Calculated properties

ScSi [Pnma], (100) surface, ending in Sc over Si | DFT (r2SCAN) | outer atoms move out from slab middle (Sc) -0.27 Å
(110) BeZnTe2 surface [Pmn21], terminated by BeZnTe2 over BeZnTe2 | r2SCAN+rVV10 | outer atoms move out from slab middle (Zn) -0.48 Å | outer atoms move out from slab middle (Be) -0.70 Å
Ba3ScTe5 [P63/mcm], (0001) surface, ending in half a plane of ScTe2 over Ba3Te3 | r2SCAN+rVV10 | outer atoms move out from slab middle (Sc) -0.38 Å | outer atoms move out from slab middle (Te) -0.45 Å
(010) Ag2SiO3 surface [P212121], terminated by Ag over O and AgSi | DFT (r2SCAN) | outer atoms move out from slab middle (Ag) -0.47 Å
(001) CaBaGeS4 surface [P21/m], terminated by Ba over S | r2SCAN+rVV10 | outer atoms move out from slab middle (Ba) -0.31 Å
(221) Ni3Dy2B6 surface [Cmmm], terminated by 2 B over B | DFT (r2SCAN) | outer atoms move out from slab middle (B) -0.17 Å
(100) Sc4YO surface [Cmcm], terminated by Sc4YO over Sc4YO | DFT (r2SCAN) | outer atoms move out from slab middle (Y) 0.39 Å | outer atoms move out from slab middle (O) -0.11 Å
(010) Ba8Al10O41B12 surface [P-1], terminated by half a plane of Ba2O2 over half a plane of Ba2O2 and B | DFT (r2SCAN) | outer atoms move out from slab middle (Ba) -0.13 Å | outer atoms move out from slab middle (O) -1.50 Å
(110) B2 RhTi surface, terminated by RhTi over RhTi | DFT (r2SCAN) | outer atoms move out from slab middle (Rh) -0.21 Å | outer atoms move out from slab middle (Ti) 0.07 Å
(011) Mg2C3 surface [Pnnm], terminated by Mg over C | DFT (r2SCAN) | outer atoms move out from slab middle (Mg) -0.28 Å
(100) BaTe3 surface [P-421m], terminated by Te over BaTe | r2SCAN+rVV10 | outer atoms move out from slab middle (Te) 0.06 Å
LuB2C2 [P4/mbm], (001) surface, ending in half a plane of Lu over B2C2 | DFT (r2SCAN) | outer atoms move out from slab middle (Lu) -0.11 Å
(210) δ-VN surface, terminated by VN over VN | DFT (r2SCAN) | outer atoms move out from slab middle (N) -0.06 Å | outer atoms move out from slab middle (V) -0.28 Å
(001) CeTl2P2S7 surface [P21/c], terminated by S over S and Tl | r2SCAN+rVV10 | outer atoms move out from slab middle (S) 0.14 Å
(101) alpha-CsHF2 surface [I4/mcm], terminated by half a plane of Cs over F | DFT (r2SCAN) | outer atoms move out from slab middle (Cs) -0.06 Å
(10-10) Ca3IrC3N3 surface [P63/m], terminated by N over Ca | DFT (r2SCAN) | outer atoms move out from slab middle (N) 0.09 Å
(001) TaTe2 surface [C2/m], terminated by 2 Te over Ta | r2SCAN+rVV10 | outer atoms move out from slab middle (Te) 0.01 Å
nisbite (NiSb2), (100) surface, terminated by half a plane of Ni over Sb | DFT (r2SCAN) | outer atoms move out from slab middle (Ni) -0.64 Å
(010) TiCu2Te3 surface [C2/m], terminated by TiCu2Te3 over TiCu2Te3 | DFT (r2SCAN) | outer atoms move out from slab middle (Cu) -0.39 Å | outer atoms move out from slab middle (Ti) -0.61 Å
(001) Cu2SrF8 surface [I422], terminated by half a plane of Cu over 4 F | DFT (r2SCAN) | outer atoms move out from slab middle (Cu) -1.07 Å
Ba2VO(PO4)2 [C2/c], (110) surface, ending in O over O and BaO | r2SCAN+U | outer atoms move out from slab middle (O) -0.04 Å
(10-1) In3Sc2YSe6 surface [C2/m], terminated by 2 Se over Se | r2SCAN+rVV10 | outer atoms move out from slab middle (Se) -0.13 Å
(100) ZrMg2O4 surface [C2/m], terminated by O over Mg | DFT (r2SCAN) | outer atoms move out from slab middle (O) -0.05 Å
(001) Tb2Ba3O5Cl2 surface [I4/mmm], terminated by Cl over Ba | DFT (r2SCAN) | outer atoms move out from slab middle (Cl) 0.00 Å